{"formula": "tetragonal TiNbAl₂", "sg": "P4/mmm", "xc": "BLYP", "conventional cell volume [Å³]": 68.55, "number of formula units Z": 1}
{"formula": "tetragonal SmFeSn", "sg": "P4/nmm", "xc": "GGA-PBEsol", "conventional cell volume (Z = 2) [Å³]": 135.8}
{"formula": "Fe13Co3", "sg": "P4/mmm", "xc": "PET-OMat-S (machine-learned potential)", "conventional cell volume (Z = 1) [Å³]": 183.9}
{"formula": "triclinic Al₂Sn₂Si₂O₁₁", "sg": "P1̄", "xc": "r2SCAN+D3(BJ)", "conventional cell volume (Z = 1) [Å³]": 237.5}
{"formula": "monoclinic Ta₃NbAl₄", "sg": "Pm", "xc": "HSE12+SOC", "conventional cell volume [Å³]": 132.5, "number of formula units Z": 1, "volume per atom [Å³]": 16.57}
{"formula": "InAl3N4", "sg": "P3m1", "xc": "GGA-PBE", "conventional cell volume [Å³]": 95.22, "number of formula units Z": 1}
{"formula": "orthorhombic Ga₃AlP₃Sb", "sg": "Pmm2", "xc": "GFN1-xTB (tight binding)", "conventional cell volume [Å³]": 187.3, "number of formula units Z": 1}
{"formula": "monoclinic SnGe₂SiTe₄S₄", "sg": "P2", "xc": "MACE-MPA-0+D3(BJ) (machine-learned potential)", "conventional cell volume [Å³]": 340.7, "number of formula units Z": 1, "volume per atom [Å³]": 28.39}
{"formula": "ZrSi2", "sg": "I4/mmm", "xc": "mBEEF", "conventional cell volume (Z = 2) [Å³]": 96.59}
{"formula": "monoclinic MnTiVS₄", "sg": "Cm", "xc": "GGA-PBEsol", "conventional cell volume [Å³]": 207.5, "number of formula units Z": 2}
{"formula": "monoclinic IrPTe", "sg": "P2₁/c", "xc": "revTPSS", "conventional cell volume (12 atoms) [Å³]": 228.6}
{"formula": "monoclinic InAlO₃", "sg": "Cm", "xc": "SevenNet-0+D3(BJ) (machine-learned potential)", "conventional cell volume (Z = 4) [Å³]": 225.0}
{"formula": "sphalerite (ZnS)", "xc": "Stillinger-Weber (force field)", "conventional cell volume (Z = 4) [Å³]": 158.0}
{"formula": "trigonal ScAu₂CrO₄", "sg": "P3̄m1", "xc": "MACE-MPA-0 (machine-learned potential)", "conventional cell volume (Z = 1) [Å³]": 107.2}
{"formula": "tetragonal SnB₂Se₄", "sg": "I422", "xc": "PET-OMat-S (machine-learned potential)", "conventional cell volume [Å³]": 309.9, "number of formula units Z": 2}
{"formula": "cubic Sr₃IrO₆", "sg": "Fm3̄m", "xc": "r²SCAN", "conventional cell volume (Z = 4) [Å³]": 610.4}
{"formula": "monoclinic GaInP₂", "sg": "C2/m", "xc": "PET-OMAD-S (machine-learned potential)", "conventional cell volume (8 atoms) [Å³]": 146.8}
{"formula": "NaBiMgBr6", "sg": "P-31c", "xc": "r2SCAN+rVV10", "conventional cell volume (18 atoms) [Å³]": 546.7}
{"formula": "tetragonal SrHCl", "sg": "P4/nmm", "xc": "r2SCAN+rVV10", "conventional cell volume [Å³]": 115.3, "number of formula units Z": 2}
{"formula": "monoclinic Sr₂GeSe₄", "sg": "P2₁/m", "xc": "r2SCAN+rVV10", "conventional cell volume [Å³]": 394.9, "number of formula units Z": 2}
{"formula": "rhombohedral GeSnPSb", "sg": "R3m", "xc": "PBE+D3(BJ)", "conventional cell volume (hexagonal axes) [Å³]": 356.5, "number of atoms in the cell": 12, "volume per atom [Å³]": 29.71}
{"formula": "tetragonal Cd₂Zn₃O₅", "sg": "I4̄m2", "xc": "GGA-PBEsol", "conventional cell volume [Å³]": 266.7, "number of atoms in the cell": 20}
{"formula": "hexagonal B₄N₃As", "sg": "P6̄m2", "xc": "SevenNet-l3i5+D3(BJ) (machine-learned potential)", "remark": "doubtful: it relaxed to a cell whose proportions differ from the given one's by over 8%", "conventional cell volume (8 atoms) [Å³]": 77.43}
{"formula": "rhombohedral Pd₂Cu₂Al₃", "sg": "R3̄m", "xc": "r²SCAN", "conventional cell volume (hexagonal axes) [Å³]": 284.8, "number of formula units Z": 3, "volume per atom [Å³]": 13.56}
{"formula": "rhombohedral TaPd", "sg": "R3̄m", "xc": "EAM (force field)", "conventional cell volume (hexagonal axes) [Å³]": 100.5, "number of formula units Z": 3}
{"formula": "trigonal Hg₄STe₃", "sg": "P3m1", "xc": "GGA-PBEsol", "conventional cell volume (8 atoms) [Å³]": 257.2}
{"formula": "Zn4SeSTe2", "sg": "Aem2", "xc": "PET-OMat-S (machine-learned potential)", "conventional cell volume [Å³]": 814.8, "number of formula units Z": 4}
{"formula": "orthorhombic SnSi₅", "sg": "Cmc2₁", "xc": "PET-OMAD-S (machine-learned potential)", "conventional cell volume (Z = 4) [Å³]": 565.1}
{"formula": "orthorhombic RuAl₂", "sg": "Pnma", "xc": "HSE", "conventional cell volume [Å³]": 164.9, "number of atoms in the cell": 12, "volume per atom [Å³]": 13.75}
{"formula": "Ti4FeCu3", "sg": "P4/mmm", "xc": "GGA-PBEsol", "conventional cell volume (Z = 1) [Å³]": 108.9}
{"formula": "orthorhombic Ba₂Cu₃S₅", "sg": "Cmmm", "xc": "HSE", "conventional cell volume (20 atoms) [Å³]": 485.7}
{"formula": "tetragonal ScMg₈", "sg": "I4/mmm", "xc": "r²SCAN", "conventional cell volume [Å³]": 407.0, "number of formula units Z": 2}